Simulation summary

Al8 Co4 Mg1 (space group #139); DFT (r2SCAN); interband ε2 (0.5 eV): 124; interband ε2 (0.75 eV): 62; interband ε2 (1 eV): 35; interband ε2 (1.25 eV): 20; interband ε2 (1.5 eV): 14; interband ε2 (2 eV): 10
Hf1 Ni2 Zn3 (space group #191); DFT (r2SCAN); interband ε2 (0.5 eV): 65; interband ε2 (0.75 eV): 32; interband ε2 (1 eV): 30; interband ε2 (1.25 eV): 28; interband ε2 (1.5 eV): 29; interband ε2 (2 eV): 15
CaMg4Pt2 (space group P42/mnm); DFT (r2SCAN); interband ε2 (0.5 eV): 40; interband ε2 (0.75 eV): 24; interband ε2 (1 eV): 45; interband ε2 (1.25 eV): 36; interband ε2 (1.5 eV): 21; interband ε2 (2 eV): 15
Ru2NbGe (space group I4/mmm); DFT (r2SCAN); interband ε2 (3 eV): 36; interband ε2 (5 eV): 13
B1 Br4 Dy4 I1 (space group #12); r²SCAN+rVV10; interband ε2 (3 eV): 3.8; interband ε2 (5 eV): 3.6
Ca4PdIn3 (space group P4/mmm); DFT (r2SCAN); interband ε2 (0.5 eV): 18; interband ε2 (0.75 eV): 20; interband ε2 (1 eV): 16; interband ε2 (1.25 eV): 16; interband ε2 (1.5 eV): 17; interband ε2 (2 eV): 8.9
Zr3Pd4Ge4 (space group Immm); DFT (r2SCAN); interband ε2 (3 eV): 15; interband ε2 (5 eV): 9.2